Computed values

Within isotropic Eliashberg theory in r²SCAN, Ti2GeH [I4/mcm] is found to have a T_c from the isotropic Eliashberg equations using r2SCAN with any SOC correction applied of 0.0 K.